When Al2AgCo [P3m1] is calculated with PBEsol, the unit cell volume (Z = 3) is 173.3 Å³. We ran PBE on TaCrO4 [Cmmm] and found that its unit cell volume (12 atoms) is 133.1 Å³. We ran PBEsol on Sr2Mg5Si3 [P4mm] and found that its unit cell volume (Z = 1) is 235.2 Å³. We ran r2SCAN on Tl2CaS2 [P-3m1] and found that its unit cell volume (5 atoms) is 142.4 Å³. When AgCsGeF6 [P312] is calculated with HSE06, the unit cell volume (Z = 1) is 184.8 Å³. We ran r2SCAN+U on Co8Ba8O23 [P63/mmc] and found that its unit cell volume is 1058 Å³ and its number of formula units Z is 2. We ran r2SCAN+D3(BJ) on HfWS3Te [P3m1] and found that its unit cell volume is 130.7 Å³, its number of formula units Z is 1 and its volume per atom is 21.79 Å³. When Na9H4F5 [Pmmn] is calculated with HSE06+D3, the unit cell volume is 434.9 Å³ and the number of formula units Z is 2. We ran PET-OMAD-S (machine-learned potential) on scheelite-type CaSeO4 and found that its unit cell volume is 294.7 Å³, its number of formula units Z is 4 and its volume per atom is 12.28 Å³. We ran r2SCAN on Au8In2Sb [C2/m] and found that its unit cell volume is 445.1 Å³ and its number of atoms in the cell is 22. When CdBiS2Cl [Pnma] is calculated with r2SCAN+D3, the unit cell volume (Z = 4) is 471.8 Å³. We ran PET-MAD-S 1.6+D3(BJ) (machine-learned potential) on PNF2 [Cmc21] and found that its unit cell volume is 210.3 Å³, its number of atoms in the cell is 16 and its volume per atom is 13.14 Å³. When SnSiP2 [I-42d] is calculated with PBEsol, the unit cell volume (16 atoms) is 330.3 Å³. We ran r2SCAN on NpCaLiN3 [P21/m] and found that its unit cell volume (12 atoms) is 171.2 Å³ and its volume per atom is 14.27 Å³. When HfSb2 [I4/mcm] is calculated with r2SCAN, the unit cell volume (Z = 4) is 286.9 Å³ and the volume per atom is 23.91 Å³. We ran r2SCAN on CdMgGe2P4 [I-4] and found that its unit cell volume is 355.8 Å³, its number of formula units Z is 2 and its volume per atom is 22.24 Å³. We ran r2SCANh on Be16TeSe7S8 [I-42m] and found that its unit cell volume is 1025 Å³ and its number of formula units Z is 2. We ran r2SCAN+rVV10 on ZnMn2Na3P3 [P3m1] and found that its unit cell volume (Z = 1) is 180.3 Å³. We ran r2SCAN on Al2Be3Si6O18 beryl and found that its unit cell volume (Z = 2) is 677.4 Å³. We ran PET-MAD-S 1.6 (machine-learned potential) on YSr2 [R-3m] and found that its unit cell volume (hexagonal axes) is 397.8 Å³ and its number of formula units Z is 3. We ran PBEsol on Cu2Ir2W3Mo [C222] and found that its unit cell volume is 226.3 Å³ and its number of atoms in the cell is 16. When FeVO3 [R3] is calculated with HSE06 (remark: doubtful), the unit cell volume (hexagonal axes) is 302.8 Å³ and the number of formula units Z is 6. When NiTaGe [P4/nmm] is calculated with PBE, the unit cell volume (6 atoms) is 94.91 Å³ and the volume per atom is 15.82 Å³. When SmTlF4 [Pnma] is calculated with r2SCAN, the unit cell volume is 376.6 Å³ and the number of atoms in the cell is 24. When Mn2Co4Al3In3 [I4/mmm] is calculated with HISS (remark: doubtful), the unit cell volume is 377.6 Å³, the number of atoms in the cell is 24 and the volume per atom is 15.73 Å³. We ran r2SCAN on ZrLi3N2 [P-3m1] and found that its unit cell volume is 53.34 Å³ and its number of formula units Z is 1. We ran r2SCAN+rVV10 on Ag2Rb2GeS4 [C2/c] and found that its unit cell volume is 924.5 Å³ and its number of formula units Z is 4. When Y4Se3STe2 [C2] is calculated with HISS, the unit cell volume (20 atoms) is 632.7 Å³. We ran r2SCAN+rVV10 on ZnHgCs2F6 [Fm-3m] and found that its unit cell volume is 662.8 Å³ and its number of formula units Z is 4. We ran SCAN+rVV10 on RhCo3N [Pm-3m] and found that its unit cell volume is 52.51 Å³ and its number of formula units Z is 1. We ran rev-vdW-DF2 on NbS2 [R-3m] and found that its unit cell volume (hexagonal axes, Z = 3) is 176.1 Å³. When rock-salt MgSe [Fm-3m] is calculated with PBEsol, the unit cell volume is 161.7 Å³ and the number of atoms in the cell is 8.